{"compound": "cubic Co3Ge", "space_group": "#221", "method": "HSE12s", "atomic volume [A^3/atom]": 12.8}
{"compound": "orthorhombic Al2NP", "space_group": "#26", "method": "PBEsol", "atomic volume [A^3/atom]": 14.7}
{"compound": "rhombohedral Mg2RhAl3", "space_group": "#166", "method": "rev-vdW-DF2", "atomic volume [A^3/atom]": 16.8}
{"compound": "half-Heusler TiNiGe", "space_group": "F-43m", "method": "PET-OMAD-S (machine-learned potential)", "atomic volume [A^3/atom]": 14.6}